Computed values

HSE06+SOC predicts that p-type carriers in SnGeTe₂ [R3m, rhombohedral] has a Seebeck coefficient at 300 K (doping 1e+18 per cm³) of -19 μV/K, a Seebeck coefficient at 300 K (doping 1e+19 per cm³) of 132 μV/K and a Seebeck coefficient at 300 K (doping 1e+20 per cm³) of 51 μV/K.

r2SCAN gives Zr6AgZn5 [Immm] a resistivity times mean free path along worst axis of 27.5 ×10⁻¹⁶ Ω m².

r2SCAN gives In₂Pd₄ZrHf [P6̄m2, hexagonal] a resistivity times mean free path along worst axis of 15.2 ×10⁻¹⁶ Ω m².

r2SCAN gives CuIr [P4/nmm, tetragonal] a shear modulus of 112 GPa and a Young's modulus of 290 GPa.

r2SCAN gives the (010) surface of ScTi2Sn [Cmcm] (ending in Sc over Sn) a tensile surface stress averaged over directions of 0.7 N/m.

PET-OMat-S (machine-learned potential) predicts that Au₂Hf [P6/mmm, hexagonal] has a volume of 18.5 Å³/atom.

r2SCAN+SOC predicts that the CrFrSe₂(112̄0) surface [R3m, rhombohedral] (film thickness 5.8 Å) has a largest spin moment on one atom of 3.388 μB and a largest orbital moment on one atom, in size of 0.008 μB.

r2SCAN gives Sc₃Na₄AsS₈ [R3̄m, rhombohedral] a mean electron effective mass of 1.10 m_e.